Simulation summary

| crystal | space group | theory | result |
|---|---|---|---|
| MoNa₂O₄ | Fd3̄m | DFT-PBEsol | conventional cell volume 751.0 Å³; number of atoms in the cell 56 |
| Co₆Nb₇ μ phase | - | DFT-PBEsol | cell volume V (hexagonal axes, Z = 3) 538.0 Å³ |
| GeMn₈ | I4/mmm | DFT-r2SCAN | volume of the unit cell 194.9 Å³; number of atoms in the cell 18 |
| AlTa₄ | I4/m | DFT-r2SCAN | unit cell volume (Z = 2) 178.1 Å³ |
| Cd₃Hg₂S₃Se₂ | R3m | PET-OMat-S (machine-learned potential) | unit-cell volume (hexagonal axes, 30 atoms) 838.9 Å³ |
| PdPtTiY | F4̄3m | DFT-HSE06 | cell volume 296.3 Å³; number of formula units Z 4; volume per atom 18.52 Å³ |
| Cl₄CuLi₃ | R3m | r2SCAN+D3(BJ) | unit cell volume (hexagonal axes) 468.9 Å³; number of atoms in the cell 24 |
| IrPSe | P213 | DFT-r2SCAN | unit cell volume (12 atoms) 198.1 Å³; volume per atom 16.51 Å³ |